Formula	Symmetry	Method	Result
NiCo$_{3}$Ge$_{2}$	Pm, monoclinic	MACE-MPA-0 (machine-learned potential)	unit cell volume (Z = 2) 139.5 Å³
SnZrS$_{4}$	C2/m, monoclinic	r2SCAN+D3(BJ)	unit cell volume (Z = 2) 276.8 Å³; volume per atom 23.06 Å³
CaSiP$_{2}$O$_{8}$	C2/c, monoclinic	GGA-PBEsol	unit cell volume (Z = 4) 530.3 Å³; volume per atom 11.05 Å³
Al$_{2}$Cu$_{5}$Pt	R-3m, rhombohedral	EAM (force field)	unit cell volume (hexagonal axes) 309.5 Å³; number of formula units Z 3
In5GaAs4Sb2	P3m1	LDA	unit cell volume (12 atoms) 344.6 Å³; volume per atom 28.72 Å³
MnCd$_{4}$Ag$_{7}$Si$_{4}$S$_{16}$	P1, triclinic	r2SCANh	unit cell volume 712.6 Å³; number of formula units Z 1
Cu3Au-type Zn$_{3}$Ti	-	PET-OMAD-S (machine-learned potential)	unit cell volume 57.24 Å³; number of atoms in the cell 4
In$_{2}$HfSc$_{5}$	Pbam, orthorhombic	r²SCAN	unit cell volume (16 atoms) 365.9 Å³; volume per atom 22.87 Å³
CdHg$_{14}$Te$_{15}$	Pm, monoclinic	r2SCAN+rVV10	unit cell volume (Z = 2) 2321 Å³; volume per atom 38.68 Å³
CdHgTe2	P3m1	Stillinger-Weber (force field)	unit cell volume (4 atoms) 135.4 Å³
Tl2MgSiS4	I-42m	r²SCAN	unit cell volume 387.5 Å³; number of atoms in the cell 16; volume per atom 24.22 Å³
Pt$_{6}$Pd$_{2}$Ni$_{3}$	P-1, triclinic	r²SCAN	unit cell volume (11 atoms) 156.4 Å³; volume per atom 14.22 Å³
Pt$_{5}$Ni$_{3}$	Cmmm, orthorhombic	r²SCAN	unit cell volume 220.0 Å³; number of atoms in the cell 16
MgHgZn2Te4	I-4	r2SCAN+SOC	unit cell volume 501.8 Å³; number of atoms in the cell 16
CoNiSe$_{4}$	Pca2$_{1}$, orthorhombic	r²SCAN	unit cell volume 422.9 Å³; number of atoms in the cell 24
InKSe$_{2}$	I4/mcm, tetragonal	r2SCAN+rVV10	unit cell volume 446.2 Å³; number of formula units Z 4; volume per atom 27.89 Å³
NbTiSb	P4/nmm, tetragonal	PET-OMat-S (machine-learned potential)	unit cell volume (6 atoms) 113.2 Å³; volume per atom 18.86 Å³
WTiO4	Cmmm	GGA-PBE	unit cell volume (12 atoms) 131.9 Å³
L12 PtNi3	Pm-3m	TPSS	unit cell volume (Z = 1) 47.48 Å³
TiMn$_{2}$ZnO$_{6}$	R3, rhombohedral	HSE06	unit cell volume (hexagonal axes, Z = 3) 308.0 Å³
Al$_{3}$InP$_{4}$	Amm2, orthorhombic	MACE-MPA-0 (machine-learned potential)	unit cell volume (16 atoms) 353.7 Å³; volume per atom 22.11 Å³
Mo$_{3}$TiTa	I4mm, tetragonal	HSE06	unit cell volume (Z = 2) 159.3 Å³; volume per atom 15.93 Å³
Hg$_{2}$CdMgTe$_{4}$	Cm, monoclinic	LDA	unit cell volume (16 atoms) 537.9 Å³
Cd2Pb2SeTe3	Fmm2	r²SCAN	unit cell volume 1259 Å³; number of formula units Z 4